Simulation summary

We ran PBEsol on AuRhMg2(110) [Fm-3m] (8.9 Å film) and found that its work function is 4.24 eV.

We ran r²SCAN on Co4Mn(01-15) [R-3m] and found that its work function is 4.77 eV.

When the (111) surface of Zr2AlGe [P21/m] is calculated with r²SCAN, the work function is 4.28 eV.

When Mo2La2O7(010) [Pnnm] (O termination above La, O and MoO) is calculated with r²SCAN, the work function is 3.06 eV.

When Ga5Rh3Er2(101) [Ibam] is calculated with r²SCAN, the work function is 4.03 eV.

When the (11-28) surface of Sr2ZnGeSi2 [P63/mmc] is calculated with r²SCAN, the work function is 3.35 eV.

When a (001) film of CoPt (about 7 Å thick, with Ni for the outermost Pt) is calculated with PBEsol, the work function is 4.87 eV.

When CoHfGe(100) [Pnma] (Co termination above Ge) is calculated with r²SCAN, the work function is 4.81 eV.